First-principles data

Ta5Mn4Fe in P4/mmm, at 16 GPa | GGA-PBEsol | density of states within about 0.2 eV of the Fermi level 0.375 states/eV per atom | spin polarisation near the Fermi level 37.36 % | largest spin moment on one atom 0.720 μB
Er5C2Br9 in P2_1/c | r2SCAN+rVV10 (remark: 4f levels left out) | theoretical band gap 0.97 eV
KDyS2 in R-3m, V_Dy | r2SCAN+rVV10 with HSE06 band edges (remark: further charges may be stable) | unpaired electrons outside 4f shells (charge +3) 0.00 | unpaired electrons outside 4f shells (charge +1) 0.00 | unpaired electrons outside 4f shells (charge -2) 1 | unpaired electrons outside 4f shells (charge -3) 0.00
VIr5 in P4/mmm | HSE (remark: without LO-TO splitting) | top optical phonon 287 cm⁻¹
Ca3SnSe4 in R-3m, temperature: 600, bands: hse06, carriers: holes, doping: 19 | phonons at Γ and the response to a field (r2SCAN+rVV10) | static permittivity, as AMSET was given it 24.5 | polar phonon's effective energy 22 meV
MgAgSn2 in P4/mmm | r²SCAN | plasma frequency 7.81 eV | rms Fermi velocity 12.4 ×10⁵ m/s | resistivity times mean free path 10.7 ×10⁻¹⁶ Ω m² | lowest plasma frequency 7.46 eV | highest plasma frequency 7.98 eV | resistivity times mean free path along best axis 10.4 ×10⁻¹⁶ Ω m²
Hf3ZrPd2 in P4mm | r²SCAN | states at the Fermi level 0.58 per eV per atom
FeOs4AlB2 in P-6m2, double counting: fixed, kelvin: 600 | r2SCAN+DMFT at 600 K with a fixed double counting | magnetic ions' share of the states at the poorer edge of the gap by DMFT, taken as 0 if there is no gap or a wide band sets it 0.00 %
Ag2Ga2Te3Se in C2, electron trapped by its own lattice distortion | r2SCAN+rVV10 (remark: no self-trapped carrier was found) | trapping energy 0.00 eV
MgCoRuSn in F-43m | r²SCAN | electrons per atom (filled shells, Sn 5p) 3.1 | band centre from the Fermi level (filled shells, Sn 5p) -3.88 eV
Ag2HgI4 in P-42m | r2SCAN+rVV10 | energy above hull 9 meV/atom | cohesive energy 2.13 eV/atom | density 5.98 g/cm³ | formation energy with spin-orbit coupling -0.278 eV/atom [experiment: Ag2HgI4 (α (tetragonal)): density 6.02 g/cm³]
CaMg3SiN4 in I41/a | r²SCAN (remark: without LO-TO splitting) | top optical phonon 884 cm⁻¹